Computed values

formula; space group; system; theory; remark; result
K3Zn2PtO6; C2/m; -; DFT-r2SCAN; -; net magnetization 0.1 μ_B/atom
orthorhombic SbNS₂Cl₆; Immm; at 0.5 GPa; HSE06+D3; without LO-TO splitting; highest optical phonon frequency at Γ 1584 cm⁻¹
AlInPSb; Pm; -; MACE-MPA-0 (machine-learned potential); -; "G_VRH 24.99 GPa; VRH Young's modulus 65.57 GPa; Poisson's ratio (Voigt–Reuss–Hill average) 0.312; H_V (empirical estimate) 3.773 GPa; longitudinal acoustic velocity (polycrystalline average) 4.538 km s⁻¹; transverse acoustic velocity v_T in polycrystalline form 2.372 km s⁻¹"
monoclinic RbTlHg₂F₈; P2/m; -; DFT-r2SCAN; -; "average Bader volume per Rb atom 23.6 Å³; average Bader volume per Tl atom 15.1 Å³; average Bader volume per Hg atom 20.0 Å³; average Bader volume per F atom 14.4 Å³"
tetragonal Li₂CuAlSi₂; P4̄m2; -; DFT-r2SCAN; -; net magnetization 0.0 μ_B/atom
orthorhombic ordered Sc₀.₅Al₀.₅N; Pmc2₁; Sc vacancy; r2SCAN with HSE06 band edges; -; "zero-phonon energy for electron capture at a centre of charge -2 2.16 eV; Franck–Condon shift for electron capture at charge -2 0.47 eV; average phonon energy ⟨ħω⟩ for electron trapping at a defect of charge -2 73 meV; lower bound on the HR factor for electron capture at charge -2 6.5; classical NMP barrier (e⁻ capture, initial charge state -2) 1.51 eV; PL band maximum ħω_max for radiative capture of a CBM electron in charge state -2 1.69 eV"
tetragonal ZnNiN; P4/mmm; -; MACE-MPA-0 (machine-learned potential); -; "elastic tensor component C11 185.6 GPa; elastic tensor component C12 92.91 GPa; elastic tensor component C13 69.80 GPa; elastic tensor component C33 523.5 GPa; elastic tensor component C44 10.49 GPa"
NaCuIrBr6; P-31c; -; r2SCAN+rVV10; -; net magnetization 0.1 μ_B/atom
orthorhombic Ta₃W₁₃; Amm2; -2% axial strain in the [010] direction; DFT-r2SCAN; -; volume 16 Å³ per atom
Ti₂NiAl₃; -; thin (101̄0)-oriented layer, about 9 Å thick, orientation given in the ordered crystal's axes, with silicon in place of the outermost aluminum; HSE12; -; net magnetization 0.4 μ_B/atom
tilasite (CaMg(AsO₄)F); -; -; DFT-r2SCAN; -; "slope of ω(P) for the highest-energy phonon 5.1 cm-1/GPa; mode Grüneisen parameter γ(ω_max) 0.54; minimum mode Grüneisen parameter for frequencies at or above 50 cm-1 -0.4; bulk modulus B 91 GPa"
damiaoite (PtIn₂); -; -; DFT-r2SCAN; -; "slope of ω(P) for the highest-energy phonon 3.4 cm-1/GPa; mode Grüneisen parameter γ(ω_max) 2.70; minimum mode Grüneisen parameter for frequencies at or above 50 cm-1 2.1; bulk modulus B 107 GPa"
Al5PAs4; Imm2; -; optB88-vdW; -; lowest optical phonon frequency at Γ (imaginary shown as negative) 79.03 cm⁻¹
trigonal CdPdTeO₆; P3̄1c; -; DFT-r2SCAN; -; "in-plane (ab) electron effective mass 1.5 m0; m_e* along c 2.4 m0"
triclinic LiGdHg₁₀Se₄S₈; P1; (11̄0) facet; r2SCAN+rVV10; -; surface energy 0.4 J/m2
orthorhombic NaCoRh₂O₅; Cmcm; -; r2SCAN+U; -; "mass density 6.40 g/cm³; decomposition energy (negative if stable) 81 meV per atom"